Calculations on As2 F2 Hf1 O6 [#164] with r²SCAN+D3(BJ) yield a unit-cell volume (11 atoms) of 162.1 Å³.

Calculations on Ga2 Mg1 Ru2 Zn1 [#164] with r2SCAN yield a unit-cell volume of 85.67 Å³, a number of atoms in the cell of 6 and a volume per atom of 14.28 Å³.